Computed values

Compound, Symmetry, Functional, Remark, Result
Au1 Ge2 Te4, No. 111, r2SCAN+rVV10, -, energy above hull 116 meV/atom; cohesive energy 3.09 eV/atom; states at Fermi level 0.45 per eV per atom; unenhanced Sommerfeld coefficient 7.49 mJ/(mol K²); density 6.51 g/cm³; formation energy with spin-orbit coupling 0.049 eV/atom
La3 Si7 Sr2, No. 189, r²SCAN, -, energy above hull 28 meV/atom; cohesive energy 4.66 eV/atom; states at Fermi level 0.37 per eV per atom; unenhanced Sommerfeld coefficient 10.4 mJ/(mol K²); density 4.37 g/cm³
Ag2 La1, No. 63, r²SCAN, -, energy above hull 66 meV/atom; cohesive energy 3.46 eV/atom; states at Fermi level 0.56 per eV per atom; unenhanced Sommerfeld coefficient 3.93 mJ/(mol K²); density 8.43 g/cm³
Cu12 Ni1 Pt3, No. 123, r²SCAN, -, energy above hull 16 meV/atom; cohesive energy 4.38 eV/atom; states at Fermi level 0.44 per eV per atom; unenhanced Sommerfeld coefficient 16.6 mJ/(mol K²); density 12 g/cm³; formation energy with spin-orbit coupling -0.099 eV/atom
Ca2 Ge3 Ni1, No. 69, r²SCAN, -, energy above hull 15 meV/atom; cohesive energy 4.03 eV/atom; states at Fermi level 0.39 per eV per atom; unenhanced Sommerfeld coefficient 5.52 mJ/(mol K²); density 4.68 g/cm³
Al8 Ru1, No. 139, r²SCAN, -, energy above hull 94 meV/atom; cohesive energy 4.07 eV/atom; states at Fermi level 0.42 per eV per atom; unenhanced Sommerfeld coefficient 8.91 mJ/(mol K²); density 3.84 g/cm³
La2 Rh4 Si3 Ti1, No. 115, r²SCAN, -, energy above hull 0.0 meV/atom; cohesive energy 5.89 eV/atom; states at Fermi level 0.51 per eV per atom; unenhanced Sommerfeld coefficient 12.1 mJ/(mol K²); density 7.62 g/cm³
Ni5MnSe8, F-43m, r²SCAN, -, energy above hull 37 meV/atom; cohesive energy 3.74 eV/atom; states at Fermi level 0.44 per eV per atom; unenhanced Sommerfeld coefficient 14.4 mJ/(mol K²); density 6.28 g/cm³
Ga2 Ru3 Sc2, No. 12, r²SCAN, -, energy above hull 62 meV/atom; cohesive energy 5.18 eV/atom; states at Fermi level 0.26 per eV per atom; unenhanced Sommerfeld coefficient 4.34 mJ/(mol K²); density 8.09 g/cm³
Ca1 Ge1 Pd1, No. 44, r²SCAN, -, energy above hull 0.0 meV/atom; cohesive energy 4.19 eV/atom; states at Fermi level 0.40 per eV per atom; unenhanced Sommerfeld coefficient 2.79 mJ/(mol K²); density 6.11 g/cm³
ScPd7P2, I4/mmm, r²SCAN, -, energy above hull 30 meV/atom; cohesive energy 4.65 eV/atom; states at Fermi level 0.40 per eV per atom; unenhanced Sommerfeld coefficient 9.3 mJ/(mol K²); density 9.20 g/cm³
Dy5 Ni1 Pb3, No. 193, r²SCAN, 4f levels left out, energy above hull 15 meV/atom; states at Fermi level 0.75 per eV per atom; unenhanced Sommerfeld coefficient 16.02 mJ/(mol K²); density 10.32 g/cm³; formation energy with spin-orbit coupling -0.677 eV/atom